Calculated properties

## ordered In0.5Ga0.5N [P-4m2, no. 115]
N12 results
unit cell volume: 52.77 Å³
number of atoms in the cell: 4

## RbTbSe2 [R-3m]
DFT-r2SCAN results
volume of the conventional unit cell (hexagonal axes, Z = 3): 370.7 Å³
volume per atom: 30.89 Å³

## GeO4Si [Cmmm, no. 65]
SevenNet-l3i5 (machine-learned potential) results
unit-cell volume: 105.4 Å³
number of formula units Z: 2

## rock-salt CZr
PET-MAD-S 1.6 (machine-learned potential) results
unit-cell volume: 105.4 Å³
number of formula units Z: 4
volume per atom: 13.18 Å³

## MoN2Zr [P-3m1, no. 164]
PET-MAD-S 1.6 (machine-learned potential) results
conventional cell volume: 45.05 Å³
number of formula units Z: 1
volume per atom: 11.26 Å³

## Sc2SnTe4 [I-4m2, no. 119]
rev-vdW-DF2 results
unit cell volume (14 atoms): 431.3 Å³

## ZrTe2 [P63mc]
HSE06+D3(BJ) results
volume of the unit cell (Z = 2): 170.9 Å³

## (C4H8O2)(Br2) [C2/m]
r2SCAN+rVV10 results
cell volume (32 atoms): 339.5 Å³

## CdS2Te2Zn3 [R3m, no. 160]
DFT-PBEsol results
cell volume (hexagonal axes): 594.2 Å³
number of atoms in the cell: 24
volume per atom: 24.76 Å³

## TiPdIn [P-62m]
SevenNet-l3i5 (machine-learned potential) results
cell volume V (9 atoms): 160.4 Å³

## HgO4S [F-43m, no. 216]
DFT-PBE results
volume of the conventional unit cell (24 atoms): 615.7 Å³

## BGaNP [Pmc21, no. 26]
DFT-PBEsol results
conventional cell volume (Z = 2): 93.64 Å³

## HfTi [Pmma, no. 51]
DFT-r2SCAN results
remark: doubtful: it relaxed to a cell whose proportions differ from the given one's by over 8%
cell volume: 79.40 Å³
number of formula units Z: 2

## AgBe4Pd [F-43m, no. 216]
DFT-PBEsol results
unit cell volume (Z = 4): 244.6 Å³

## Na2PdBr5 [P1]
r2SCAN+rVV10 results
cell volume: 442.4 Å³
number of atoms in the cell: 16

## AlGaP2 [P-4m2, no. 115]
DFT-PBEsol results
volume of the unit cell: 81.19 Å³
number of formula units Z: 1

## Cu3LuO12V4 [Im-3, no. 204]
DFT-r2SCAN results
unit cell volume (Z = 2): 385.0 Å³

## KNa2Sb [Fm-3m, no. 225]
HSEsol results
conventional cell volume: 449.4 Å³
number of atoms in the cell: 16
volume per atom: 28.09 Å³

## Hg3S3SeZn [R3m, no. 160]
Stillinger-Weber (force field) results
unit cell volume (hexagonal axes): 583.5 Å³
number of formula units Z: 3
volume per atom: 24.31 Å³

## AgCrPd2 [P4/mmm, no. 123]
rVV10 results
unit cell volume (4 atoms): 63.69 Å³

## MnNiO2 [P3m1, no. 156]
SevenNet-0 (machine-learned potential) results
unit cell volume (12 atoms): 125.3 Å³
volume per atom: 10.44 Å³

## AgCu2Sn [P21/m, no. 11]
revPBE results
cell volume: 134.6 Å³
number of formula units Z: 2
volume per atom: 16.82 Å³

## BrFSn [P4/nmm, no. 129]
r2SCAN+rVV10 results
volume of the unit cell (Z = 2): 127.7 Å³

## S2SbSr2 [P4/nmm, no. 129]
r2SCAN+rVV10 results
unit-cell volume: 283.4 Å³
number of atoms in the cell: 10

## B6Y [Pm-3m, no. 221]
DFT-PBE results
unit cell volume: 68.81 Å³
number of atoms in the cell: 7

## Au4Ge4La3 [Immm, no. 71]
DFT-r2SCAN results
cell volume V (22 atoms): 486.9 Å³

## K5N3Si [P-1, no. 2]
DFT-r2SCAN results
conventional cell volume (18 atoms): 673.0 Å³

## O4VW [Cmmm, no. 65]
DFT-PBE results
cell volume (12 atoms): 130.3 Å³

## AuGa2MnRh2Ti2 [P-4m2, no. 115]
AM05 results
unit cell volume (Z = 1): 112.3 Å³

## half-Heusler TiRhSb [F-43m]
DFT-PBEsol results
unit cell volume: 223.3 Å³
number of formula units Z: 4
volume per atom: 18.61 Å³

## MnNaO6Si2 pyroxene
r2SCAN+U results
unit cell volume: 425.6 Å³
number of formula units Z: 4

## CdSc2 [Cmcm, no. 63]
r2SCAN+SOC results
cell volume (Z = 4): 273.9 Å³